Simulation summary

## Zn4TeSe3 [P-43m]
HSE06 hybrid DFT results
high-frequency relative permittivity: 6.39
RI: 2.53
double refraction: 0.000
reflectance in the transparent region below the gap: 0.188
αe: 29.2 Å³ per formula unit